DFT results

Crystal; Symmetry; Theory; Result
NiPt; No. 141; LDA; unit-cell volume (8 atoms) 100.3 Å³
Mo3NbS8; No. 25; PBE+D3(BJ); "unit cell volume 210.0 Å³; number of atoms in the cell 12"
orthorhombic tin monosulfide; No. 62; AM05; unit cell volume (Z = 4) 190.4 Å³
Co2TcO4(OH)3; P-3; r²SCAN+U+rVV10; "unit cell volume 311.7 Å³; number of atoms in the cell 26; volume per atom 11.99 Å³"
Sc2Cl2I3Br; No. 1; HSE06+D3; "cell volume V 286.7 Å³; number of atoms in the cell 8; volume per atom 35.84 Å³"
Ge2SSe; R-3m; r2SCAN; unit cell volume (hexagonal axes, 12 atoms) 250.1 Å³
Fe2CoNi; Pmma; PBEsol; "unit cell volume 171.7 Å³; number of atoms in the cell 16"
ZnIn; No. 187; PBE; cell volume V (Z = 1) 44.52 Å³